Ag3AuTe2 [Ibam]
functional: r2SCAN+rVV10
reflectance (λ = 450 nm): 45 %
reflectance (λ = 550 nm): 43 %
reflectance (λ = 633 nm): 43 %
reflectance (λ = 650 nm): 43 %

BaZn2GaAl [I-4m2]
functional: r2SCAN meta-GGA
reflectance (λ = 450 nm): 58 %
reflectance (λ = 550 nm): 53 %
reflectance (λ = 633 nm): 59 %
reflectance (λ = 650 nm): 59 %

Y<sub>2</sub>Ir<sub>2</sub>Cu [Immm, orthorhombic]
functional: r2SCAN meta-GGA
reflectance (λ = 450 nm): 49 %
reflectance (λ = 550 nm): 46 %
reflectance (λ = 633 nm): 48 %
reflectance (λ = 650 nm): 49 %

NbV3C2As2 [P3m1]
functional: r2SCAN meta-GGA
reflectance (λ = 450 nm): 43 %
reflectance (λ = 550 nm): 53 %
reflectance (λ = 633 nm): 56 %
reflectance (λ = 650 nm): 56 %

ZrTi2In [P4/mmm]
functional: r2SCAN meta-GGA
reflectance (λ = 450 nm): 52 %
reflectance (λ = 550 nm): 55 %
reflectance (λ = 633 nm): 54 %
reflectance (λ = 650 nm): 55 %

Mg<sub>5</sub>CuAg<sub>4</sub> [P4/mmm, tetragonal]
functional: r2SCAN meta-GGA
reflectance (λ = 450 nm): 82 %
reflectance (λ = 550 nm): 79 %
reflectance (λ = 633 nm): 68 %
reflectance (λ = 650 nm): 67 %

YPdPtAu [Pmmm, orthorhombic]
functional: r2SCAN meta-GGA
reflectance (λ = 450 nm): 57 %
reflectance (λ = 550 nm): 57 %
reflectance (λ = 633 nm): 59 %
reflectance (λ = 650 nm): 59 %

Au2Ga2Bi [I4/mmm]
functional: r2SCAN meta-GGA
reflectance (λ = 450 nm): 70 %
reflectance (λ = 550 nm): 72 %
reflectance (λ = 633 nm): 71 %
reflectance (λ = 650 nm): 72 %

SrAgSn [Imm2]
functional: r2SCAN meta-GGA
reflectance (λ = 450 nm): 54 %
reflectance (λ = 550 nm): 56 %
reflectance (λ = 633 nm): 53 %
reflectance (λ = 650 nm): 53 %

Ti<sub>4</sub>AuC<sub>2</sub>Sb [P-6m2, hexagonal]
functional: r2SCAN meta-GGA
reflectance (λ = 450 nm): 43 %
reflectance (λ = 550 nm): 50 %
reflectance (λ = 633 nm): 59 %
reflectance (λ = 650 nm): 59 %

Pd<sub>8</sub>Sb<sub>2</sub>Te [C2/m, monoclinic]
functional: r2SCAN meta-GGA
reflectance (λ = 450 nm): 44 %
reflectance (λ = 550 nm): 48 %
reflectance (λ = 633 nm): 54 %
reflectance (λ = 650 nm): 55 %

MgNi4Rh [F-43m]
functional: r2SCAN meta-GGA
reflectance (λ = 450 nm): 59 %
reflectance (λ = 550 nm): 59 %
reflectance (λ = 633 nm): 59 %
reflectance (λ = 650 nm): 59 %

Y3TiGa12 [P4/mmm]
functional: r2SCAN meta-GGA
reflectance (λ = 450 nm): 66 %
reflectance (λ = 550 nm): 66 %
reflectance (λ = 633 nm): 66 %
reflectance (λ = 650 nm): 66 %

BaZnBi<sub>3</sub> [Pmn2<sub>1</sub>, orthorhombic]
functional: r2SCAN+rVV10
reflectance (λ = 450 nm): 47 %
reflectance (λ = 550 nm): 52 %
reflectance (λ = 633 nm): 54 %
reflectance (λ = 650 nm): 55 %

Y2FePdC [P4/mmm]
functional: r2SCAN meta-GGA
reflectance (λ = 450 nm): 41 %
reflectance (λ = 550 nm): 49 %
reflectance (λ = 633 nm): 49 %
reflectance (λ = 650 nm): 49 %

Mg2TiIr5Si2 [P4/mbm]
functional: r2SCAN meta-GGA
reflectance (λ = 450 nm): 50 %
reflectance (λ = 550 nm): 52 %
reflectance (λ = 633 nm): 51 %
reflectance (λ = 650 nm): 52 %